[DFT-r2SCAN] Ca3ZnAl3 in C2/m: energy above the convex hull = 47 meV per atom, cohesive energy = 2.91 eV atom⁻¹, Fermi-level density of states = 0.54 per eV per atom, γ_band = 8.96 mJ/(mol K²), density = 2.49 g cm⁻³
[DFT-r2SCAN] Sr6In2N in Fm-3m: energy above the convex hull = 0.0 meV per atom, cohesive energy = 2.79 eV atom⁻¹, Fermi-level density of states = 0.56 per eV per atom, γ_band = 11.79 mJ/(mol K²), density = 4.12 g cm⁻³
[DFT-r2SCAN] HfIrCu in Cmcm: energy above the convex hull = 27 meV per atom, cohesive energy = 6.47 eV atom⁻¹, Fermi-level density of states = 0.58 per eV per atom, γ_band = 4.08 mJ/(mol K²), density = 14.97 g cm⁻³, formation enthalpy with spin-orbit coupling = -0.675 eV atom⁻¹
[DFT-r2SCAN] BaAu5Ga2 in Immm: energy above the convex hull = 81 meV per atom, cohesive energy = 3.53 eV atom⁻¹, Fermi-level density of states = 0.36 per eV per atom, γ_band = 6.72 mJ/(mol K²), density = 12.3 g cm⁻³, formation enthalpy with spin-orbit coupling = -0.429 eV atom⁻¹
[DFT-r2SCAN] SrMg3Al in P21/m: energy above the convex hull = 49 meV per atom, cohesive energy = 2.19 eV atom⁻¹, Fermi-level density of states = 0.49 per eV per atom, γ_band = 5.75 mJ/(mol K²), density = 2.28 g cm⁻³
[DFT-r2SCAN] Mg2Pd3Au3 in Pmmm: energy above the convex hull = 0.0 meV per atom, cohesive energy = 3.80 eV atom⁻¹, Fermi-level density of states = 0.21 per eV per atom, γ_band = 4.00 mJ/(mol K²), density = 12.39 g cm⁻³, formation enthalpy with spin-orbit coupling = -0.562 eV atom⁻¹
[DFT-r2SCAN] Ta4Ru5Ga in P4/mmm: energy above the convex hull = 89 meV per atom, cohesive energy = 7.05 eV atom⁻¹, Fermi-level density of states = 0.61 per eV per atom, γ_band = 14.3 mJ/(mol K²), density = 14.09 g cm⁻³, formation enthalpy with spin-orbit coupling = -0.439 eV atom⁻¹
[DFT-r2SCAN] Sc2TaNbGe2 in P-4m2: energy above the convex hull = 0.0 meV per atom, cohesive energy = 5.73 eV atom⁻¹, Fermi-level density of states = 0.43 per eV per atom, γ_band = 6.12 mJ/(mol K²), density = 7.42 g cm⁻³, formation enthalpy with spin-orbit coupling = -0.694 eV atom⁻¹